DFT results

monoclinic SrAuF6 (C2/m) was studied in hybrid DFT (HSE06), where its maximum absolute local magnetic moment on Au (atomic-sphere integration) equals 0.42 Bohr magnetons and its maximum absolute local magnetic moment on F (atomic-sphere integration) equals 0.13 Bohr magnetons.

orthorhombic SnS (Fddd) was studied in r2SCAN+rVV10, where its mean atoms-in-molecules (AIM) basin volume for Sn equals 23.0 Å^3 and its mean atoms-in-molecules (AIM) basin volume for S equals 26.4 Å^3.

Within r2SCAN, static, by perturbation theory, monoclinic ZrNbO4F (Cc) is found to have a static Kurtz–Perry effective NLO coefficient dKP of 5.762 pm/V and a static SHG d_max (parallel polarizations) of 12.58 pm/V.

Within DFT (r2SCAN), tetragonal K5TaO4 (P4/nbm) is found to have a total magnetic moment per atom of 0.00 Bohr magnetons per atom.

Within r2SCAN with HSE06 band edges, the H(i) defect in orthorhombic AgBiSCl2 (Cmcm) is found to have a FWHM at 300 K of the luminescence from hole capture by a centre of charge 0 of 0.50 eV.

K2InCoO4 (Cm) was studied in DFT (r2SCAN), where its enthalpy of formation equals -1.44 eV atom⁻¹.

Within DFT (PBEsol), tetragonal Zr5RuCo4(110) (P4/mmm) (6.7 Å thick film) is found to have an E_vac − EF of 4.03 eV.

monoclinic La4PdPTe2 (P2/m) was studied in r2SCAN+rVV10, where its product of resistivity and electron mean free path along the least favourable axis equals 59.7 ×10⁻¹⁶ Ω m².

The 119Sn Mössbauer spectrum of Sc5SnTe5 (C2/m) was studied in r2SCAN+rVV10, where its δ(Sn) relative to CaSnO3 or SnO2 equals 1.89 mm/s, its QS(Sn) equals -0.26 mm/s, its Sn-site Vzz equals 3.09 ×10²¹ V/m² and its electric field gradient asymmetry η at the tin nucleus equals 0.19.

rhombohedral ZrW2Fe9 (R-3m) was studied in DFT (r2SCAN), where its density of states at the Fermi energy equals 0.56 per eV per atom.

AlIrCo4 (F-43m) was studied in DFT (r2SCAN), where its volume per atom equals 12.0 Å^3/atom.

Cr3TeBr7 (P3m1) was studied in r2SCAN+U+rVV10 shifted to the HSE06 gap, where its RI (long-wavelength limit) equals 2.37, its ε_inf equals 5.59, its real refractive index (589 nm) equals 2.67, its optical anisotropy Δn in the long-wavelength limit equals 0.123, its birefringence at 589 nm equals 0.205 and its absorption threshold for vertical transitions at α = 1 μm⁻¹ equals 2.40 eV.

Within DFT (r2SCAN), orthorhombic RbSc3F10 (Pmma) is found to have a mean Bader charge on rubidium atoms of 0.93 e, a mean Bader charge on scandium atoms of 2.28 e and a mean Bader charge on fluorine atoms of -0.78 e.

Within r2SCAN with HSE06 band edges, the Mg(La) defect in monoclinic La(CN2)Cl (P2_1/m) (remark: further charges may be stable) is found to have a zero-phonon line for electron capture in charge state 0 of 3.68 eV, a reorganisation energy λ for electron capture by a centre of charge 0 of 0.77 eV, a ⟨ħω⟩ (e⁻ capture, initial q = 0) of 58 meV, a lower-bound Huang-Rhys factor for capture of an electron by the defect with charge 0 of 13.1, a classical barrier for nonradiative electron capture in the 0 charge state of 2.78 eV and an emission peak energy for radiative electron capture in charge state 0 of 2.92 eV.

The S(F) defect in tetragonal SrAgSF (P4/nmm) was studied in r2SCAN with HSE06 band edges (remark: further charges may be stable; The perfect crystal gains by a distortion that a defect or a carrier set off in another calculation, so it is probably unstable at 0 K, and these numbers are for the undistorted form), where its transition level ε(+/-) measured from the VBM equals 0.93 eV and its transition level ε(+/-) measured down from the CBM equals 1.39 eV.

Within hybrid DFT (HSE06), Mo4As3P (Pm) is found to have a D(E) averaged from about 0.4 eV below to about 0.4 eV above EF of 0.408 states/eV per atom.

Within r2SCAN shifted to the HSE06 gap, AgCu2TaS4 (I-42m) is found to have an index of refraction at 589 nm for light polarized perpendicular to the c-axis of 3.37 and a refractive index nc at 589 nm of 3.87.

monoclinic C5H8F4N2O (C2/c) was studied in r2SCAN+rVV10, where its average electron effective mass equals 3.40 m_e.

3R-AgInO2 was studied in DFT (r2SCAN), where its mean αL (1300 K) equals 8.1 ×10⁻⁶ K⁻¹.

Within DFT (r2SCAN), spinel ZnIn2O4 (Fd-3m) is found to have a bulk elastic modulus of 157 GPa.

Within PET-MAD-S 1.6 (machine-learned potential), monoclinic Cs4Li4Se3S (Cm) is found to have a volume per atom of 38.0 Å^3/atom.

Within hybrid DFT (HSE06), interstitial O in amorphous HfAl2O5 (remark: this method failed its lab check; a learned potential made the glass; the carrier often lies away from the defect) is found to have a standard deviation of the (+1/0) charge transition level above the VBM across sites of 0.31 eV.

Within DFT (r2SCAN), Pd(i) diffusion in monoclinic ZrO2 (doubly positive) (remark: this method missed its lab check) is found to have a ΔEm for migration in the (1 0 0) plane of 3.51 eV.

tetragonal Ni4Pd3 (I4/mmm) (keeping the Ni4Ag3 lattice) was studied in hybrid DFT (HSE06), where its D(E) averaged from about 0.2 eV below to about 0.2 eV above EF equals 0.405 states/eV per atom, its spin polarisation in the vicinity of the Fermi level equals -46.77 % and its maximum local spin moment equals 1.096 Bohr magnetons.

Within HSE06+BSE, rhombohedral Sr2HgO3 (R-3m) (keeping the Ba2HgO3 lattice) is found to have an electron–hole binding energy of the lowest direct excitonic state of 1.017 eV and a lowest dipole-allowed exciton energy of 2.702 eV.

rhombohedral ScCuSe2 (R-3m) was studied in DFT (r2SCAN), where its minimum optical phonon frequency ω_min at the Γ point (imaginary modes negative) equals 62.96 1/cm.

Within hybrid DFT (HSE06), C6H17GeN3S3 (P-1) is found to have a calculated direct band gap of 4.14 eV and a calculated band-gap energy (incl. SOC) of 4.07 eV.

Within r2SCAN+rVV10, a PtSi(011)/MoSi2(001) junction, coincidence cell 2 is found to have an interface separation energy of 2.34 J/m², a shortest distance across the interface of 2.25 Å and a work function difference (film minus the substrate) of 0.405 eV.

Within DFT (r2SCAN), rhombohedral Lu3Ti13C8 (R-3m) is found to have a total magnetic moment per atom of 0.00 Bohr magnetons per atom.

Within DFT (r2SCAN), orthorhombic CeNi (Cmcm) is found to have an elastic tensor component C11 of 71.6 GPa, an elastic tensor component C12 of 35.9 GPa, an elastic tensor component C13 of 43.3 GPa, an elastic tensor component C22 of 73.8 GPa, an elastic tensor component C23 of 59.5 GPa and an elastic tensor component C33 of 82.7 GPa.

Within DFT (r2SCAN), orthorhombic Sr6Pd2In (Immm) is found to have a product of resistivity and electron mean free path along the least favourable axis of 49.6 ×10⁻¹⁶ Ω m² and a spin polarisation of the current of -3 %.

Within Meep, on r2SCAN with the gap of HSE06, monoclinic ordered Ga0.5Al0.5S (C2/c) is found to have a wire-grid PER at 193 nm of 28.9 dB and a transmittance of the wire-grid polariser at a wavelength of 193 nm of 27 %.